| Formula | Space group | Method | Result |
|---|---|---|---|
| AlRe8Zr3 | P3m1, no. 156 | MACE-MPA-0 (machine-learned potential) | cell volume (Z = 1) 205.3 Å³ |
| NiV | P4/mmm, no. 123 | MEAM (force field) | cell volume 24.75 Å³; number of formula units Z 1; volume per atom 12.38 Å³ |